Computed values

Ca2HfTaN4 in P2/m
functional: r²SCAN
resistivity times mean free path along worst axis: 20.1 ×10⁻¹⁶ Ω m²

Ba₂Au₂Sn in C2/c, no. 15
functional: r²SCAN
resistivity times mean free path along worst axis: 137 ×10⁻¹⁶ Ω m²

GdTc₄Ge₂ in Cmmm, no. 65
functional: r²SCAN
resistivity times mean free path along worst axis: 45.4 ×10⁻¹⁶ Ω m²

LaPdGa11 in C2/m
functional: r²SCAN
resistivity times mean free path along worst axis: 15.6 ×10⁻¹⁶ Ω m²

Ba₂SbAs₂ in P4/mbm, no. 127
functional: r2SCAN+rVV10
resistivity times mean free path along worst axis: 33.8 ×10⁻¹⁶ Ω m²

NiAs-type AlP in P63/mmc
functional: r²SCAN
resistivity times mean free path along worst axis: 55.1 ×10⁻¹⁶ Ω m²

Ce₂SbO₂ in I4/mmm, no. 139
functional: r²SCAN
resistivity times mean free path along worst axis: 59.4 ×10⁻¹⁶ Ω m²
spin polarisation of current: -60 %

Hf₃AlB₈ in P6/mmm, no. 191
functional: r²SCAN
resistivity times mean free path along worst axis: 31.4 ×10⁻¹⁶ Ω m²